Computed values

With TM, we obtain for CaV2O6 [P-31m] a unit-cell volume of 106.5 Å³ and a number of formula units Z of 1.
With r²SCAN, we obtain for LaRh2In2 [P4/nmm] a unit-cell volume (10 atoms) of 221.1 Å³ and a volume per atom of 22.11 Å³.
With r²SCAN, we obtain for Rh4Cu [I4/mmm] a unit-cell volume of 133.9 Å³ and a number of atoms in the cell of 10.
Calculations on Ag4CuNiW2 [P4/nmm] with PBEsol yield a unit-cell volume (16 atoms) of 237.2 Å³.
Calculations on CrNaSe2 [R-3m] with WC yield a unit-cell volume (hexagonal axes) of 243.5 Å³ and a number of formula units Z of 3.
Calculations on C2PbSi [P6_3mc] with PBE yield a unit-cell volume of 114.7 Å³ and a number of atoms in the cell of 8.
With PBE, we obtain for Sc3Zn2InO8 [Cm] a unit-cell volume of 360.3 Å³ and a number of atoms in the cell of 28.
Calculations on BiGeSc3Te2Y [Pm] with PBEsol yield a unit-cell volume (Z = 1) of 200.1 Å³ and a volume per atom of 25.01 Å³.
Calculations on AuLiS2 [C2/m] with PBEsol yield a unit-cell volume (8 atoms) of 151.8 Å³.
With r²SCAN, we obtain for Ni2PtRu [P4/mmm] a unit-cell volume of 51.80 Å³ and a number of formula units Z of 1.
Calculations on Ra4SSe5Sr2 [C2/m] with PET-MAD-S 1.6+D3(BJ) (machine-learned potential) yield a unit-cell volume of 855.4 Å³ and a number of formula units Z of 2.
With PBE, we obtain for Ti2AlC MAX phase [P63/mmc] a unit-cell volume (8 atoms) of 112.0 Å³.
Calculations on AlAsGa2InP3 [Pm] with r²SCAN yield a unit-cell volume of 178.0 Å³ and a number of formula units Z of 1.
Calculations on LaNiSb [P6_3/mmc] with optB88-vdW yield a unit-cell volume (6 atoms) of 142.4 Å³.
With LDA, we obtain for MoNbSi8W2 [P2/m] a unit-cell volume (12 atoms) of 160.8 Å³.
Calculations on LaPd [Cmcm] with r²SCAN yield a unit-cell volume (8 atoms) of 204.9 Å³ and a volume per atom of 25.61 Å³.
Calculations on haydeeite (Cl2Cu3H6MgO6) with AM05 yield a unit-cell volume of 194.0 Å³, a number of atoms in the cell of 18 and a volume per atom of 10.78 Å³.
With PET-OMAD-S (machine-learned potential), we obtain for Bi2Br3GaLa [P4/mmm] a unit-cell volume (Z = 1) of 226.6 Å³.
With mBEEF, we obtain for baddeleyite O2Ti a unit-cell volume (12 atoms) of 116.4 Å³.
Calculations on B2Co3Y [P6/mmm] with r²SCAN yield a unit-cell volume (6 atoms) of 63.98 Å³ and a volume per atom of 10.66 Å³.
Calculations on rock-salt PbSe [Fm-3m] with SCAN yield a unit-cell volume (Z = 4) of 232.6 Å³.
Calculations on brannerite-type MgO6V2 with PBE+U (remark: it relaxed far from the starting structure) yield a unit-cell volume (18 atoms) of 248.0 Å³.
With PBEsol, we obtain for CeOTe [F-43m] a unit-cell volume of 291.1 Å³, a number of formula units Z of 4 and a volume per atom of 24.26 Å³.
With SevenNet-0 (machine-learned potential), we obtain for CoHfSi2V [I-4m2] a unit-cell volume (10 atoms) of 143.8 Å³.